Computed values

Within r2SCAN meta-GGA, the Cu/BP (110) contact is found to have an interface energy of 1.85 J/m². RbPbMnCl5 (C2/c) was studied in r²SCAN+U+rVV10, where its energy above hull equals 86 meV/atom, its density equals 3.41 g/cm³ and its formation energy with spin-orbit coupling equals -1.604 eV/atom. Within DFT (PBEsol), cubic CsRb2As (Fm-3m) is found to have a bulk modulus of 14 GPa. Within r2SCAN meta-GGA, orthorhombic ScGaAl (Pnma) is found to have an elastic constant (C44) of 63.1 GPa, an elastic constant (C55) of 60.6 GPa and an elastic constant (C66) of 72.8 GPa. KPaV2O8 (P-3m1) was studied in r2SCAN meta-GGA, where its mean Bader basin volume (K) equals 20.9 Å³, its mean Bader basin volume (Pa) equals 16.0 Å³, its mean Bader basin volume (V) equals 7.9 Å³ and its mean Bader basin volume (O) equals 19.2 Å³. the VS2–ML MoSi2N4 interface was studied in r²SCAN+rVV10 with HSE06 band edges (remark: this method failed a lab check: a barrier's change between two contacts, against spectra), where its electron barrier equals 1.92 eV and its hole barrier equals 0.462 eV. monoclinic Mn3O4F2 (C2/m) was studied in HSE06 hybrid DFT, where its calculated band gap equals 1.88 eV. N on Se's site in Cu2ZnSiSe2S2 (C2) (in the growth that favours it most) was studied in r²SCAN with HSE06 band edges (remark: further charges may be stable), where its formation energy with Fermi level in mid gap equals 2.42 eV. Within r²SCAN+rVV10, orthorhombic terbium tritelluride(010) surface (Cmcm) (top layer 2 Te, then Tb) is found to have a cleavage energy of 23.4 meV/Å² and a tensile surface stress averaged over directions of 0.0 N/m. The Sc_i defect in tetragonal lithium scandium oxide (I4_1/amd) was studied in HSE06 hybrid DFT, where its transition level above valence band (+3/+2) equals 4.82 eV, its transition level below conduction band (+3/+2) equals 0.94 eV, its transition level above valence band (+2/+1) equals 5.30 eV and its transition level below conduction band (+2/+1) equals 0.46 eV. monoclinic RbNaInF5 (C2/c) was studied in r²SCAN shifted to the HSE06 gap, where its refractive index at long wavelengths equals 1.39, its electronic permittivity equals 1.93, its refractive index at 589 nm equals 1.40, its birefringence at long wavelengths equals 0.010, its birefringence at 589 nm equals 0.010 and its Abbe number equals 84. orthorhombic Rb2Pd3Se4 (Fmmm) was studied in r²SCAN+rVV10, where its energy above hull equals 0.0 meV/atom, its cohesive energy equals 3.68 eV/atom and its density equals 5.65 g/cm³. Within HSE06 hybrid DFT, hexagonal V4LiCuC2 (P-6m2) (on the lattice of V4AuCuC2) is found to have a density of states within about 0.2 eV of the Fermi level of 0.575 states/eV per atom. Within r²SCAN + SOC, holes in hexagonal BaZnSi (P6_3/mmc) (remark: The undoped crystal's own electrons and holes change the coefficient by 10 μV/K or more up to 10²¹ per cm³ at 300 K, up to 10²¹ at 600 K and up to 10²¹ at 900 K, and the second set's often at heavier doping and lower temperature too. Those values, of which some even have their sign reversed, hang on the overlap, and on giving electrons and holes the same relaxation time. r2SCAN can close a real gap. HSE06 gives these bands no gap) is found to have a Seebeck coefficient at 300 K (doping 1e+18 per cm³) of -2 μV/K, a Seebeck coefficient at 300 K (doping 1e+19 per cm³) of -2 μV/K, a Seebeck coefficient at 300 K (doping 1e+20 per cm³) of -2 μV/K and a Seebeck coefficient at 300 K (doping 1e+21 per cm³) of 4 μV/K. Within DFT (PBEsol), Sc5In3 (I4/mmm) is found to have a formation energy of -0.39 eV/atom. rhombohedral Rb3Sc2Cl9(11-20) surface (R-3c) (top layer Rb2Cl2, then RbCl) was studied in r²SCAN+rVV10, where its outer atoms move out from slab middle (Cl) equals -0.01 Å and its outer atoms move out from slab middle (Rb) equals -0.36 Å.